formula, symmetry, method, result
MnP-type nickel monosilicide, Pnma, PBE, unit cell volume (Z = 4) 97.80 Å³
Ba₂MgAs₂, Ibam, r2SCAN, unit cell volume (20 atoms) 642.0 Å³; volume per atom 32.10 Å³
magnesium zirconium trioxide, I4/mcm, PBEsol, unit cell volume (20 atoms) 247.2 Å³
Sr₂PoS, P4/mmm, PBEsol, unit cell volume 131.9 Å³; number of formula units Z 1
Rb₄ZnCdPbSn, Cm, r2SCAN, unit cell volume (16 atoms) 661.2 Å³; volume per atom 41.33 Å³
In₂PAs, R3m, SevenNet-0+D3(BJ) (machine-learned potential), unit cell volume (hexagonal axes) 321.7 Å³; number of atoms in the cell 12
Pd7Li, Fm-3m, GFN1-xTB (tight binding), unit cell volume (32 atoms) 489.9 Å³
vacancy-ordered double perovskite cesium hexachlorotungstate(IV), -, PBE, unit cell volume 1193 Å³; number of formula units Z 4; volume per atom 33.13 Å³
Ta2NbMoS8, Pmm2, r2SCAN+D3(BJ), unit cell volume (Z = 1) 230.1 Å³; volume per atom 19.17 Å³
FrCs₃Br₄Cl₄, Amm2, PBEsol, unit cell volume 971.8 Å³; number of formula units Z 2; volume per atom 40.49 Å³
Cs₄IBr₃, P4/mmm, r2SCAN+rVV10, unit cell volume 325.8 Å³; number of formula units Z 1
barium hexafluorophosphate, P4̄m2, HSE06+D3, unit cell volume 228.9 Å³; number of atoms in the cell 15
NiAs-type AuSn, -, PBE, unit cell volume 95.43 Å³; number of formula units Z 2
dilead trioxide, P2₁/c, r2SCAN+rVV10, unit cell volume 306.7 Å³; number of formula units Z 4
SrNiCu₂, R3m, PBEsol, unit cell volume (hexagonal axes) 223.1 Å³; number of formula units Z 3; volume per atom 18.59 Å³
In4Al3N7, R3m, PET-OMAD-S (machine-learned potential), "unit cell volume (hexagonal axes, 42 atoms) 449.8 Å³"